DFT results

r2SCAN run on orthorhombic lead dioxide (No. 62) finished: attenuation length at a wavelength of 30.4 nm from time-dependent DFT = 12.9 nm, attenuation length at a wavelength of 58.4 nm from time-dependent DFT = 10.0 nm, 30.4 nm reflectivity calculated with time-dependent DFT = 0.88 %, 58.4 nm reflectivity calculated with time-dependent DFT = 7.3 %
r2SCAN run on BaVS3 (Cmc21) finished: attenuation length at a wavelength of 30.4 nm from time-dependent DFT = 86.2 nm, attenuation length at a wavelength of 58.4 nm from time-dependent DFT = 7.2 nm, 30.4 nm reflectivity calculated with time-dependent DFT = 0.30 %, 58.4 nm reflectivity calculated with time-dependent DFT = 20.0 %